Simulation summary

At the SOGGA level, ClO4Sb2Sm [#123] shows a net magnetic moment of 0.6 μB/atom. According to GGA-PBEsol, BiPSr2Zn [#11] has a formation energy of -0.8 eV/atom.